r2SCAN+U predicts that Fe2CrO3F3 (space group P-1) has a volumetric mass density of 4.31 g/cm3 and an energy relative to competing phases of 72 meV per atom.
r2SCAN+rVV10 predicts that CaVP₂Se₆ (space group P1̄, no. 2) has a net spin moment of 0.00 μB/atom.
PBEsol gives B3 aluminum antimonide (under an applied pressure of 4 GPa) (remark: doubtful) a mean coefficient of linear thermal expansion at T = 300 K of 0.726 ×10⁻⁶ K⁻¹. When AlSb (F-43m) at ambient pressure is measured, the linear thermal expansion coefficient is 4.7 10⁻⁶/K (298 K).
PET-OMat-S (machine-learned potential) predicts that TiAgPt₂ (space group P6̄m2, no. 187) has a volume per atom of 16.2 A^3/atom.
PBEsol gives BN: monolayer hexagonal BN with 3 C added and 1 N removed, structure adc6d2 a net change in energy since the start of 0.00 eV.
r2SCAN predicts that MnCo₄GaAl₄ (space group R3̄m, no. 166) has a volumetric mass density of 6.51 g/cm3, an energy relative to competing phases of 97 meV per atom, a cohesive energy of 4.31 eV per atom and a density of states at the Fermi energy of 0.25 per eV per atom.
r2SCAN+rVV10 predicts that Mo₂N₃ (space group P6̄m2, no. 187) has a volumetric mass density of 8.05 g/cm3, an energy relative to competing phases of 115 meV per atom, a cohesive energy of 5.75 eV per atom and a density of states at the Fermi energy of 0.32 per eV per atom.
r2SCAN+rVV10 gives Tl₂SiSe₃ (space group P1̄, no. 2) an E_f of -0.55 eV per atom.
HSE06 predicts that Eu₂CrTaO₆ (space group Fm3̄m, no. 225) has a volume per atom of 12.2 A^3/atom.
r2SCAN gives ZrC₂ (space group P6/mmm, no. 191) a ρ × λ parallel to the c axis of 9.726 10⁻¹⁶ Ω m².
PET-OMat-S (machine-learned potential) gives alpha-yttrium dicarbide (ε_[001] = -2%, uniaxial) a lowest optical phonon frequency at Γ (imaginary shown as negative) of 310.8 cm^-1.
derived from harmonic phonons (r2SCAN, with PBEsol's Born charges) gives CuF₂ (copper(II) fluoride) (space group Pbca, no. 61) a volumetric heat capacity at 298 K in the harmonic approximation (r2SCAN) of 3.19 MJ/(m³·K).